Calculated properties

tantalum arsenide (space group I4_1md) by r²SCAN => spectral bandwidth of optical hyperbolicity 0.00 eV, CIELAB chroma C*ab 2, CIELAB lightness 74.1, CIE a* 0.00, b* 2, fraction of incident solar radiation absorbed by a flat surface 51 %
Co7Ni3 (space group Amm2) by r²SCAN => spectral bandwidth of optical hyperbolicity 0.00 eV, CIELAB chroma C*ab 4, CIELAB lightness 82, CIE a* 4, b* 0.0, minimum plasma frequency over polarization directions 6.78 eV
Fe6RhSi (space group P4/mmm) by r²SCAN => spectral bandwidth of optical hyperbolicity 0.00 eV, CIELAB chroma C*ab 5, CIELAB lightness 81, CIE a* 1, b* 5, minimum plasma frequency over polarization directions 4.93 eV